Ti3Ge [Pm-3n] / SevenNet-l3i5 (machine-learned potential) / unit cell volume (Z = 2): 127.9 Å³
Mn3Pt [Pm-3m] / PBEsol / unit cell volume: 46.37 Å³ / number of atoms in the cell: 4
Y2Cu3AlGa [Cm] / PET-MAD-S 1.6 (machine-learned potential) / unit cell volume (14 atoms): 252.0 Å³
FeZn2 [Cmcm] / SevenNet-l3i5 (machine-learned potential) / unit cell volume: 164.5 Å³ / number of atoms in the cell: 12
Sn3PbS3Se [Pmmm] / HISS+SOC / unit cell volume (8 atoms): 203.4 Å³
ZnBi [Pbca] / PET-MAD-S 1.6 (machine-learned potential) / unit cell volume: 430.6 Å³ / number of atoms in the cell: 16 / volume per atom: 26.91 Å³
LaLu3Al4O12 [Im-3m] / HSE06 / unit cell volume: 400.6 Å³ / number of atoms in the cell: 40
Gd2RuCd [Fm-3m] / r²SCAN / unit cell volume: 368.2 Å³ / number of formula units Z: 4 / volume per atom: 23.01 Å³
LiGaS2 [Pna21] / PBEsol / unit cell volume: 316.3 Å³ / number of formula units Z: 4
HfRu3 [Pm-3m] / r²SCAN / unit cell volume: 60.36 Å³ / number of atoms in the cell: 4
Li6WO6 [R-3] / r²SCAN / unit cell volume (hexagonal axes): 366.1 Å³ / number of formula units Z: 3
Pd6AlIn [Fm-3m] / PBEsol / unit cell volume: 479.4 Å³ / number of formula units Z: 4
rutile MgF2 [P42/mnm] / PET-OMATPES (a learned potential that was trained on r2SCAN), at its own relaxed structure and not DFT's / unit cell volume (Z = 2): 64.86 Å³ / volume per atom: 10.81 Å³
PbCd3S4 [R3m] / SevenNet-0 (machine-learned potential) / unit cell volume (hexagonal axes): 675.9 Å³ / number of atoms in the cell: 24
Li2IrIn [F-43m] / r²SCAN / unit cell volume: 245.6 Å³ / number of formula units Z: 4 / volume per atom: 15.35 Å³
Ta4TiVN6 [P-6] / PBEsol / unit cell volume (Z = 1): 128.1 Å³